Calculations on intermetallic CaGaSn2 [I4/mmm] with r2SCAN meta-GGA yield an interband ε2 (3 eV) of 12 and an interband ε2 (5 eV) of 3.9.

With r2SCAN meta-GGA, we obtain for iron diboride [P63/mmc] an interband ε2 (0.5 eV) of 68, an interband ε2 (0.75 eV) of 17, an interband ε2 (1 eV) of 22, an interband ε2 (1.25 eV) of 24, an interband ε2 (1.5 eV) of 19 and an interband ε2 (2 eV) of 19.

With r2SCAN meta-GGA, we obtain for Rh4Pt5Cu [P4/mmm] an interband ε2 (3 eV) of 13 and an interband ε2 (5 eV) of 4.5.

Calculations on SrGa2Al2 [I4/mmm] with r2SCAN meta-GGA yield an interband ε2 (3 eV) of 21 and an interband ε2 (5 eV) of 5.0.

With r2SCAN meta-GGA, we obtain for Hf2GeP [P63/mmc] an interband ε2 (3 eV) of 18 and an interband ε2 (5 eV) of 9.7.

With r2SCAN meta-GGA, we obtain for Pt2InSb (platinum indium antimonide) [P-6m2] an interband ε2 (3 eV) of 11 and an interband ε2 (5 eV) of 8.5.

Calculations on intermetallic MgZrAu [P-62m] with r2SCAN meta-GGA yield an interband ε2 (0.5 eV) of 44, an interband ε2 (0.75 eV) of 38, an interband ε2 (1 eV) of 40, an interband ε2 (1.25 eV) of 36, an interband ε2 (1.5 eV) of 28 and an interband ε2 (2 eV) of 19.

Calculations on Na2ZnF5 (sodium zinc fluoride) [Immm] with r2SCAN meta-GGA yield an interband ε2 (0.5 eV) of 0.37, an interband ε2 (0.75 eV) of 0.28, an interband ε2 (1 eV) of 3.3, an interband ε2 (1.25 eV) of 3.0, an interband ε2 (1.5 eV) of 1.2 and an interband ε2 (2 eV) of 0.88.

With r2SCAN meta-GGA, we obtain for Zr3NiPt2ZnGa2 [Amm2] an interband ε2 (0.5 eV) of 24, an interband ε2 (0.75 eV) of 23, an interband ε2 (1 eV) of 29, an interband ε2 (1.25 eV) of 27, an interband ε2 (1.5 eV) of 29 and an interband ε2 (2 eV) of 28.

With r²SCAN+U, we obtain for BiPuO4 [I41/amd] an interband ε2 (3 eV) of 2.9 and an interband ε2 (5 eV) of 5.0.

With r2SCAN meta-GGA, we obtain for Y6Sn2ON [Fm-3m] an interband ε2 (3 eV) of 13 and an interband ε2 (5 eV) of 7.6.

With r²SCAN+rVV10, we obtain for La2AsS [R-3m] an interband ε2 (0.5 eV) of 4.4, an interband ε2 (0.75 eV) of 1.2, an interband ε2 (1 eV) of 0.53, an interband ε2 (1.25 eV) of 0.34, an interband ε2 (1.5 eV) of 0.31 and an interband ε2 (2 eV) of 1.3.

Calculations on intermetallic Ca2Ag5Zn2 [P4/mmm] with r2SCAN meta-GGA yield an interband ε2 (0.5 eV) of 97, an interband ε2 (0.75 eV) of 56, an interband ε2 (1 eV) of 36, an interband ε2 (1.25 eV) of 19, an interband ε2 (1.5 eV) of 15 and an interband ε2 (2 eV) of 7.2.

With r2SCAN meta-GGA, we obtain for LaMg2GaSi (lanthanum magnesium gallium silicide) [I4mm] an interband ε2 (3 eV) of 14 and an interband ε2 (5 eV) of 8.0.

Calculations on SrRuSb2 (strontium ruthenium antimonide) [P4/nmm] with r²SCAN+rVV10 yield an interband ε2 (3 eV) of 6.4 and an interband ε2 (5 eV) of 9.3.

Calculations on Pd12Ga3Sb (palladium gallium antimonide) [P4/mmm] with r2SCAN meta-GGA yield an interband ε2 (3 eV) of 13 and an interband ε2 (5 eV) of 5.5.